Formula, Symmetry, Method, Remark, Total magnetic moment [μB/formula unit]
ScNbF7, P42/mnm, r2SCAN+rVV10, the magnetic order is undecided, 0.50
ScSmP2, R-3m, DFT-LDA, other calculations of this phase find no net moment, 5.17
CrV2O3, P4/mmm, DFT (PBE), -, 0.00
AlTa4C3 MAX phase, -, r2SCAN meta-GGA, -, 0.00
FLiBe, P-3m1, r2SCAN meta-GGA, -, 0.00
ZnIrY2, P21/m, r2SCAN meta-GGA, -, 0.00
Zr7Se2S12, P-3, r2SCAN+rVV10, -, 0.00
LaCoBi2, P4/nmm, r2SCAN meta-GGA, another spin order may be lower, 1.42
Ni3Ti3Sb4, I-43d, r2SCAN meta-GGA, -, 0.00
LiBeB3N4, Cm, r2SCANh, -, 0.00
Cs2MgBe2Se4, P42/mcm, r2SCAN+rVV10, -, 0.00
Hf2TiVO8, Pmmm, HSE06 hybrid DFT, another spin order may be lower, 1.00
NaMoN2, Pbca, r2SCAN meta-GGA, the magnetic order is undecided, 0.00
grossite calcium dialuminate, -, r2SCAN meta-GGA, -, 0.00
ZnCo3, R-3m, optPBE-vdW, another spin order may be lower, 4.52
titanium(III) sulfide, C2/m, r2SCAN meta-GGA, the magnetic order is undecided, 0.00